compound  space group  system  theory  result
Ga₆TeSe₅  -  2D slab  LDA  calculated energy band gap 1.70 eV
lithium iron telluride Li₂FeTe₂  Ibam  double counting: following, kelvin: 600  PBEsol+DMFT at 600 K  relative DMFT spectral weight of the magnetic ions at the poorer gap edge (taken as 0 for no gap or a gap set by a wide band) 67 %